{"formula": "MgSiAsP", "sg": "No. 24", "xc": "r²SCAN", "hole mass (along c) [m_e]": 0.35, "hole mass (along a) [m_e]": 0.61, "hole mass (along b) [m_e]": 0.63}
{"formula": "double perovskite Sr₂MnMoO₆", "sg": "No. 14", "xc": "r²SCAN+U shifted to the HSE06 gap", "calculated onset above band gap [eV]": 0.22, "onset of direct absorption at 10 per μm [eV]": 2.51, "direct absorption at 589 nm [per μm]": 0.00, "efficiency of an ideal solar cell 0.5 μm thick by direct absorption [%]": 13.1}
{"formula": "C₃₄H₄₂N₆NiS₄", "sg": "No. 2", "case": "pressure: 2 GPa", "xc": "HSE06+D3(BJ)", "calculated smallest direct gap [eV]": 1.300}
{"formula": "CuMnCr₂O₆", "sg": "No. 146", "xc": "r²SCAN+U", "net magnetic moment [μB/atom]": 0.80}
{"formula": "interface of AlSb with In₀.₂₅Ga₀.₇₅Sb, (001) orientation, at the in-plane lattice constant of AlSb", "xc": "HSE06 + SOC", "electron barrier from the first layer into the second [eV]": -0.669, "hole barrier from the first layer into the second [eV]": -0.528, "calculated first layer's gap [eV]": 1.543, "calculated second layer's gap [eV]": 0.346}
{"formula": "Li₆O(AsO₄)Br", "sg": "No. 216", "xc": "r²SCAN", "net magnetic moment [μB/atom]": 0.00}
{"formula": "Ba₂ZnGa₂", "sg": "No. 71", "xc": "r²SCAN", "wavelength (dip in reflectance) [nm]": 450, "reflectance (dip in reflectance) [%]": 41}
{"formula": "FeGa₃ (iron trigallide)", "sg": "No. 136", "case": "Fe vacancy defect, under the most favorable growth conditions for the defect", "xc": "r²SCAN with HSE06 band edges", "remark": "further charges may be stable", "formation energy with Fermi level at valence band top (charge +2) [eV]": 1.30, "formation energy with Fermi level at valence band top (charge +1) [eV]": 0.98, "formation energy with Fermi level at valence band top (charge -1) [eV]": 2.07, "formation energy with Fermi level at valence band top (charge -2) [eV]": 2.88}